Calculated properties

Task: estimate the GGA-PBEsol result for MnFe2Al3 in Cmmm.
Answer: formation energy -0.3 eV per atom

Task: estimate the r2SCAN meta-GGA result for K2W3O9(TeO3) in P21/c.
Answer: formation energy -2.2 eV per atom

Task: estimate the GGA-PBEsol result for cubic Al4N3P in P-43m, cubic.
Answer: formation energy -1.0 eV per atom

Task: estimate the r²SCAN+U+rVV10 result for KBaFe2Br8 in P1.
Answer: formation energy -1.3 eV per atom

Q: What does GGA-PBEsol give for orthorhombic LiNaTaNbSe6 in Amm2, orthorhombic (2 + 2 superlattice)?
A: The formation energy is -0.6 eV per atom.

Q: What does MS2 give for tetragonal YIr2B2C in I4/mmm, tetragonal?
A: The formation energy is -0.5 eV per atom.

Q: What does LAK give for orthorhombic LaRh in Cmcm, orthorhombic?
A: The formation energy is -0.7 eV per atom.
Experiment gives it a formation enthalpy of -113 kJ/mol (298 K, high temperature calorimetry).

Task: estimate the r2SCAN meta-GGA result for tetragonal MgCo4Al8 in I4/mmm, tetragonal.
Answer: formation energy -0.3 eV per atom

Task: estimate the r2SCAN meta-GGA result for Ta8NbW2 in C2/m.
Answer: formation energy 0.0 eV per atom

Task: estimate the r2SCAN meta-GGA result for rhombohedral Ni2PdSi4 in R-3m, rhombohedral.
Answer: formation energy -0.4 eV per atom

Q: What does r2SCAN meta-GGA give for Fe3Pd12Ga in P4/mmm?
A: The formation energy is -0.2 eV per atom.

Task: estimate the r²SCAN+rVV10 result for C5H6N3NaO7 in P21/m.
Answer: formation energy -0.5 eV per atom

Q: What does r2SCAN meta-GGA give for tetragonal Ti2VSb in P4_2/mmc, tetragonal?
A: The formation energy is -0.4 eV per atom.

Q: What does r²SCAN+rVV10 give for tetragonal PrNdTe in I4/mmm, tetragonal?
A: The formation energy is -1.2 eV per atom.

Q: What does r2SCAN meta-GGA give for CsSrSbO3 in P213?
A: The formation energy is -2.1 eV per atom.

Task: estimate the r²SCAN+rVV10 result for Rb2ScPaSe4 in P2/m.
Answer: formation energy -1.7 eV per atom

Q: What does r2SCAN meta-GGA give for η-Mn3N2 in I4/mmm?
A: The formation energy is -0.6 eV per atom.
Measurements on Mn3N2 (I4/mmm) find a formation enthalpy of -191.6 kJ/mol, or -0.39722 eV/atom (η, 298 K).

Q: What does r2SCAN meta-GGA give for Pb3O2I2 in Pnma?
A: The formation energy is -1.1 eV per atom.

Q: What does r2SCAN meta-GGA give for tetragonal Zr2RuPtSb2 in I-42d, tetragonal?
A: The formation energy is -1.0 eV per atom.

Q: What does r²SCAN+rVV10 give for triclinic RhCd8Sn7Sb8As8 in P1, triclinic?
A: The formation energy is -0.1 eV per atom.

Task: estimate the r2SCAN meta-GGA result for rhombohedral AgGaAl2 in R-3m, rhombohedral.
Answer: formation energy 0.0 eV per atom

Q: What does r²SCAN+rVV10 give for monoclinic In3TeBr7 in Cm, monoclinic?
A: The formation energy is -0.9 eV per atom.

Q: What does SevenNet-0 (machine-learned potential) give for K2LiGaF6 in Fm-3m?
A: The formation energy is -2.8 eV per atom.

Task: estimate the r²SCAN+D3 result for HoNiSb in F-43m.
Answer: formation energy -1.0 eV per atom